Calculated properties

| Formula | Symmetry | Functional | Result |
|---|---|---|---|
| α-Al2O3 | - | PET-OMat-S+D3(BJ) (machine-learned potential) | conventional cell volume (hexagonal axes, Z = 6) 257.7 Å³; volume per atom 8.591 Å³ |
| FeCoPt6 | I4/mmm | SevenNet-0 (machine-learned potential) | volume of the unit cell (Z = 2) 233.2 Å³ |
| C2HO2Cl3 | P21/c | r2SCAN+rVV10 | unit cell volume (Z = 4) 547.2 Å³ |
| calcium palladium nitride (Ca2PdN2) | I4/mmm | r2SCAN+rVV10 | cell volume (Z = 2) 157.3 Å³ |